DFT results

The (100) surface plane of ScHfCu (No. 129) (6.3 Å film) was studied in GGA-PBEsol, where its electron work function equals 3.4 eV.

Within r²SCAN, the (102) surface plane of Mn₅GaB₂ (No. 140) is found to have an electron work function of 4.5 eV.

The (110) surface plane of La₅Si₄ (No. 92) (outermost layer 2 Si, subsurface 2 La) was studied in r²SCAN, where its electron work function equals 2.7 eV.

Within TM, the (100) surface of LaPtAuAl5 (Imm2) (8.3 Å film) is found to have an electron work function of 4.2 eV.

The (100) surface plane of Sr₃InO (No. 221) (outermost layer Sr₂O, subsurface SrIn) was studied in r2SCAN+rVV10, where its electron work function equals 2.6 eV.

The (101̄0) surface plane of Er₅NiPb₃ (No. 193) (outermost layer Pb, subsurface Er) was studied in r²SCAN, where its electron work function equals 4.1 eV.

The (100) surface plane of Co₃Ge₄Si₃ (No. 229) (no spin) was studied in r²SCAN, where its electron work function equals 4.8 eV.

Within r²SCAN, the (10-12) surface of CaCuBi (P63/mmc) is found to have an electron work function of 3.5 eV.

Within TASK, the (110) surface of Ta2NbMo3 (P4/mmm) (9.0 Å film) is found to have an electron work function of 4.2 eV.

The (001) surface plane of CuAuAl₄ (No. 123) (outermost layer Au, subsurface 2 Al) was studied in r²SCAN, where its electron work function equals 4.1 eV.

The (001) surface plane of BaMgIn₁₁ (No. 12) (outermost layer 2 In, subsurface 2 In and MgIn) was studied in r²SCAN, where its electron work function equals 4.1 eV.

The (100) surface plane of ZnMn₂Te₄ (No. 227) (outermost layer Zn, subsurface 2 Te) was studied in r2SCAN+rVV10, where its electron work function equals 5.2 eV.

Within r²SCAN, the (101) surface plane of Ba₁₁In₆O₃ (No. 140) (outermost layer a half layer of Ba, subsurface Ba and Ba) is found to have an electron work function of 2.3 eV.

Within r²SCAN, the (100) surface plane of Sr₆Mg₂₃ (No. 225) (outermost layer a half layer of Mg, subsurface 4 Mg and Sr) is found to have an electron work function of 3.5 eV.

Within GGA-PBEsol, the (111) surface of VIr3 (Pm-3m) is found to have an electron work function of 5.5 eV.

Within r²SCAN, the (101̄0) surface plane of Pd₇B₃ (No. 186) is found to have an electron work function of 4.7 eV.

The (101) surface plane of low-temperature LaIr₂Si₂ (outermost layer Si, subsurface Ir) was studied in r²SCAN, where its electron work function equals 4.8 eV.

Within SCAN+rVV10, a slab cut parallel to the (001) plane of Pd₂Te (about 12 Å thick) is found to have an electron work function of 4.5 eV.

The (110) surface of PtAuAgZn (P4mm) (4.1 Å film) was studied in GGA-PBEsol, where its electron work function equals 4.9 eV.

Within r²SCAN, the (100) surface plane of CuAu-type MgIn (outermost layer In, subsurface Mg) is found to have an electron work function of 4.1 eV.

Within r2SCAN+rVV10, the (110) surface of La2Sn3Bi3 (Pmmm) is found to have an electron work function of 3.5 eV.

The (101̄1) surface plane of MgCr₃(SO₄)₆ (No. 146) (outermost layer 2 O, subsurface Mg, a half layer of O and S) was studied in r²SCAN, where its electron work function equals 7.5 eV.

The (110) surface plane of full-Heusler TiRu₂Ge (8.5 Å film) was studied in r2SCAN+SOC, where its electron work function equals 4.3 eV.

Within rVV10, the (110) surface plane of Ba₅Ga (No. 123) (5.8 Å film) is found to have an electron work function of 2.6 eV.